Computed values

silver nitrate (AgNO<sub>3</sub>) (R3m, #160)
functional: DFT-r2SCAN
shear modulus G: 6.5 GPa
Young's modulus (Y): 18.5 GPa
Poisson's ratio: 0.43
density: 4.62 g/cm³
bulk modulus B: 38.2 GPa
universal elastic anisotropy index: 19
experiment: AgNO3 (Pbca): density = 4.35 g/cm³ (298 K), bulk modulus = 28.8 GPa

C5H5NICl (P-1)
functional: r2SCAN+rVV10
shear modulus G: 3.6 GPa
Young's modulus (Y): 9.8 GPa
Poisson's ratio: 0.35
density: 2.24 g/cm³
bulk modulus B: 10.3 GPa
universal elastic anisotropy index: 9.8

C<sub>12</sub>H<sub>11</sub>N<sub>5</sub>O (P2<sub>1</sub>, #4)
functional: r2SCAN+rVV10
shear modulus G: 6.3 GPa
Young's modulus (Y): 16.5 GPa
Poisson's ratio: 0.31
density: 1.45 g/cm³
bulk modulus B: 13.5 GPa
universal elastic anisotropy index: 3.9

intermetallic Y<sub>6</sub>PdZn (I4/mmm, #139)
functional: DFT-r2SCAN
shear modulus G: 27.2 GPa
Young's modulus (Y): 69.4 GPa
Poisson's ratio: 0.27
density: 5.22 g/cm³
bulk modulus B: 51.1 GPa
universal elastic anisotropy index: 0.46

terbium trihydride (TbH<sub>3</sub>) (P-3c1, #165)
functional: DFT-r2SCAN
shear modulus G: 58.0 GPa
Young's modulus (Y): 141 GPa
Poisson's ratio: 0.22
density: 6.94 g/cm³
bulk modulus B: 82.6 GPa
universal elastic anisotropy index: 0.59
experiment: TbH3 (hexagonal, P-3c1): density = 6.81 g/cm³

intermetallic Co<sub>5</sub>Rh (C2/m, #12)
functional: DFT-r2SCAN
shear modulus G: 91.0 GPa
Young's modulus (Y): 239 GPa
Poisson's ratio: 0.31
density: 9.47 g/cm³
bulk modulus B: 210 GPa
universal elastic anisotropy index: 2.4

intermetallic Ti<sub>5</sub>AgZn<sub>4</sub> (P4/mmm, #123)
functional: DFT-r2SCAN
shear modulus G: 62.7 GPa
Young's modulus (Y): 159 GPa
Poisson's ratio: 0.27
density: 6.44 g/cm³
bulk modulus B: 116 GPa
universal elastic anisotropy index: 1.2

intermetallic Cu<sub>2</sub>AuAl (Pmmn, #59)
functional: DFT-r2SCAN
shear modulus G: 48.8 GPa
Young's modulus (Y): 132 GPa
Poisson's ratio: 0.36
density: 10.7 g/cm³
bulk modulus B: 153 GPa
universal elastic anisotropy index: 0.40

antiperovskite Mn3RhN (Pm-3m)
functional: DFT-r2SCAN
shear modulus G: 92.7 GPa
Young's modulus (Y): 232 GPa
Poisson's ratio: 0.25
density: 7.73 g/cm³
bulk modulus B: 158 GPa
universal elastic anisotropy index: 0.04

platinum gallium antimonide (Pt<sub>9</sub>Ga<sub>2</sub>Sb) (P4/mmm, #123)
functional: DFT-r2SCAN
shear modulus G: 65.7 GPa
Young's modulus (Y): 180 GPa
Poisson's ratio: 0.37
density: 18 g/cm³
bulk modulus B: 229 GPa
universal elastic anisotropy index: 0.08

magnesium aluminum titanium sulfide (Mg<sub>2</sub>Al<sub>3</sub>TiS<sub>8</sub>) (R-3m, #166)
functional: DFT-r2SCAN
shear modulus G: 32.5 GPa
Young's modulus (Y): 86.6 GPa
Poisson's ratio: 0.33
density: 2.68 g/cm³
bulk modulus B: 85.5 GPa
universal elastic anisotropy index: 1.8

Ag<sub>7</sub>AsSe<sub>2</sub>S<sub>4</sub> (P2<sub>1</sub>3, #198)
functional: DFT-r2SCAN
shear modulus G: 13 GPa
Young's modulus (Y): 36 GPa

MgMnTe2 (P-4m2)
functional: r2SCAN+rVV10
shear modulus G: 12.5 GPa
Young's modulus (Y): 33.9 GPa
Poisson's ratio: 0.36
density: 4.32 g/cm³
bulk modulus B: 40.5 GPa
universal elastic anisotropy index: 0.84

neodymium carbodiimide (Nd<sub>2</sub>(CN<sub>2</sub>)<sub>3</sub>) (C2/m, #12)
functional: DFT-r2SCAN
shear modulus G: 36.2 GPa
Young's modulus (Y): 97 GPa

Sr4ZnIn (P4/mmm)
functional: DFT-r2SCAN
shear modulus G: 13.2 GPa
Young's modulus (Y): 32.2 GPa
Poisson's ratio: 0.22
density: 3.75 g/cm³
bulk modulus B: 19.3 GPa
universal elastic anisotropy index: 0.29

intermetallic ScTaPd<sub>2</sub>Sn<sub>2</sub> (Pmn2<sub>1</sub>, #31)
functional: DFT-r2SCAN
shear modulus G: 58.6 GPa
Young's modulus (Y): 153 GPa
Poisson's ratio: 0.30
density: 9.10 g/cm³
bulk modulus B: 129 GPa
universal elastic anisotropy index: 0.18